Calculated properties

## CSi₅ (R32)
r2SCAN meta-GGA results
conventional cell volume (hexagonal axes): 586.1 Å³
number of atoms in the cell: 36

## RhPdSi₂ (Pmc2₁)
r2SCAN meta-GGA results
conventional cell volume: 113.8 Å³
number of formula units Z: 2

## Al2Ga4PAs5 (Pmm2)
AM05 results
conventional cell volume: 268.8 Å³
number of atoms in the cell: 12
volume per atom: 22.40 Å³

## cubic titanium disulfide
SG4 results
conventional cell volume: 881.6 Å³
number of atoms in the cell: 48